Ba-122 (Ba122); SevenNet-l3i5 (machine-learned potential); unit cell volume 200.7 Å³; number of atoms in the cell 10
α-sodium tetraborate; PBEsol; unit-cell volume 595.9 Å³; number of atoms in the cell 52
Ni2GeO4 in Fd-3m; rigid-ion Morse (force field); unit cell volume (56 atoms) 567.5 Å³
IrCo in P-6m2; r2SCAN+rVV10; unit-cell volume 25.53 Å³; number of formula units Z 1
CuAgAl2O4 in P2/m; r²SCAN; unit cell volume 83.59 Å³; number of atoms in the cell 8
PdPt3GeSi3 in R3m; r²SCAN; unit cell volume (hexagonal axes, Z = 3) 363.5 Å³
AlGaSb2 in P3m1; MACE-MPA-0 (machine-learned potential); volume of the unit cell 119.4 Å³; number of formula units Z 1; volume per atom 29.86 Å³
Pt6Al7InSi in P1; PBEsol; volume of the unit cell 242.9 Å³; number of atoms in the cell 15; volume per atom 16.19 Å³
ordered Na0.75Li0.25O in Amm2; r²SCAN; volume of the conventional unit cell 213.0 Å³; number of atoms in the cell 16
thortveitite-type In2Ge2O7 in C2/m; LDA; conventional cell volume 281.9 Å³; number of atoms in the cell 22
NaCrGe2O6 in C2/c; PBE; volume of the conventional unit cell (Z = 4) 476.4 Å³
BiSb6As in R3m; PET-OMat-S (machine-learned potential); unit cell volume (hexagonal axes) 773.2 Å³; number of formula units Z 3
UIrGe2 in Immm; PET-OMat-S (machine-learned potential); unit cell volume 611.8 Å³; number of formula units Z 8
TaTiPtAl3 in P6_3mc; revTPSS; conventional cell volume (12 atoms) 183.3 Å³
Dy6SbO12 in R-3; r²SCAN; cell volume (hexagonal axes) 771.8 Å³; number of atoms in the cell 57
Nb2ZnC in P6_3/mmc; PET-OMAD-S (machine-learned potential); conventional cell volume (Z = 2) 113.3 Å³
NaGeTaO5 in C2/c; B3LYP; volume of the conventional unit cell 429.1 Å³; number of formula units Z 4
HfTiMoZn in P4mm; HSE06; volume of the conventional unit cell (Z = 1) 68.83 Å³
Sr2N2H in C2/c; r²SCAN; unit cell volume (Z = 4) 360.1 Å³
Ca2CeO4 in Pbam; HSE06; unit cell volume (Z = 2) 202.2 Å³
Gd2Rh11H7 in P4/mmm; r²SCAN; volume of the unit cell 232.8 Å³; number of formula units Z 1
PbHgSe2 in I-42d; vdW-DF3-opt2; conventional cell volume 552.9 Å³; number of formula units Z 4
gallium vanadate (GaVO4) in R-3; r2SCAN+rVV10; cell volume (hexagonal axes, Z = 6) 444.2 Å³
Cs3Rb2NpF9 in P-3m1; r2SCAN+U; volume of the unit cell 381.4 Å³; number of atoms in the cell 15